DFT results

Q: What does RPBE give for hambergite (BBe2HO4)?
A: The energy of formation is -2.22 eV/atom.